crystal, symmetry, functional, energy above hull [meV/atom], cohesive energy [eV/atom], states at Fermi level [per eV per atom], unenhanced Sommerfeld coefficient [mJ/(mol K²)], density [g/cm³]
cubic Cs3Sr4F12, "Im-3, cubic", r²SCAN, 104, 4.54, 1.04, 46.6, 3.74
rhombohedral LaAg2Zn9, "R-3m, rhombohedral", r²SCAN, 69, 2.08, 0.23, 6.6, 7.95